Computed values

| Compound | Symmetry | System | Functional | Remark | Result |
|---|---|---|---|---|---|
| Rb8YBi7O16 (rubidium yttrium bismuth oxide) | No. 3 | no spin | r²SCAN | - | heat of formation -1.6 eV per atom |
| SrTiO3 (strontium titanium oxide) | No. 167 | point defect Co_Ti, in the growth that favours it most | r2SCAN with HSE06 band edges | further charges may be stable; By its imaginary polar vibration the perfect crystal would distort at 0 K, and these numbers are for the undistorted form | E_form at the VBM (q = 0) 0.63 eV; E_form at the VBM (q = -1) 1.86 eV; E_form at the VBM (q = -2) 4.28 eV |
| Cd1 O1 S1 Zn1 | No. 129 | - | WC | doubtful: it includes the strain energy of another functional's geometry | heat of formation -0.8 eV per atom |
| intermetallic MnAu4Ga | No. 2 | - | r²SCAN | - | Au–Ga nearest-neighbor distance 2.64 Å; Mn–Au nearest-neighbor distance 2.73 Å |
| In5PAs4 | I-4m2 | +2.4% biaxial strain in the (001) plane | GFN1-xTB (tight binding) | - | lowest zone-center optical phonon frequency (negative if imaginary) 19.53 cm^-1 |
| Au2RuO6 | P42/mnm | - | r²SCAN | - | theoretical density 9.51 g/cm3; formation energy ΔEcp relative to the most competing phases 181 meV atom⁻¹; E_coh 3.65 eV per atom; density of states at the Fermi level 0.41 per eV per atom |
| intermetallic ZrAgAu | No. 187 | - | r²SCAN | - | partial DOS of Zr 4d states at EF per eV and Zr atom 1.22; partial DOS of Ag 4d states at EF per eV and Ag atom 0.051; partial DOS of Au 5d states at EF per eV and Au atom 0.094 |
| C14H13Ag2NO5P2 | P-1 | - | r2SCAN+rVV10 | - | 2p orbital population per O atom (occupied states) 5.0; DOS-weighted average of E − E_VBM over occupied O 2p states -3.82 eV; 2p orbital population per N atom (occupied states) 3.6; DOS-weighted average of E − E_VBM over occupied N 2p states -4.42 eV; 1s orbital population per H atom (occupied states) 0.7; DOS-weighted average of E − E_VBM over occupied H 1s states -5.83 eV |
| film of tetragonal dicobalt boride (101) on ε-Cu15Si4 (110) | - | - | r2SCAN+rVV10 | - | W_sep 3.80 J m⁻²; d_min (film–substrate) 2.08 Å; Φ(Co2B) − Φ(Cu15Si4) 0.120 eV |
| Mg3Zn5O8 (magnesium zinc oxide) | No. 156 | - | r²SCAN | without LO-TO splitting | maximum zone-center phonon frequency (no LO-TO splitting) 644 cm^-1 |
| hcp Eu | P63/mmc | - | r²SCAN | - | unscreened Drude ħω_p 1.66 eV; lowest bare plasma energy over all polarisations 1.25 eV; lowest volume plasmon energy Ep 4.85 eV; optical transparency window width ΔE above the plasmon 0.00 eV; quasi-static Q_LSPR (−ε1/ε2) at 633 nm 0.12; solar absorptance of an opaque sample 49 % |
| Pd8Si (palladium silicide) | No. 139 | - | r²SCAN | - | net magnetization 0.0 Bohr magnetons per atom |
| CsBiSe2 | R3m | - | LDA | - | Hill-averaged shear modulus GH 19.97 GPa; isotropic Young's modulus in the Voigt–Reuss–Hill (VRH) scheme 51.18 GPa; C11 59.92 GPa; C12 25.50 GPa; C13 27.29 GPa |
| intermetallic NbMn4Ga | No. 216 | - | r²SCAN | - | CIELAB lightness L* 83; a* 1; CIELAB b* (+ yellow, − blue) 4; chroma C* 4 |
| intermetallic SrZn2Ga3 | No. 191 | - | r²SCAN | - | heat of formation -0.3 eV per atom |
| Pb2CrF7 (lead chromium fluoride) | No. 14 | - | r2SCAN+U | - | 6s orbital population per Pb atom (occupied states) 1.9; DOS-weighted average of E − E_VBM over occupied Pb 6s states -5.19 eV; 6p orbital population per Pb atom (occupied states) 0.6; DOS-weighted average of E − E_VBM over occupied Pb 6p states -4.26 eV; 3d orbital population per Cr atom (occupied states) 3.9; DOS-weighted average of E − E_VBM over occupied Cr 3d states -2.17 eV |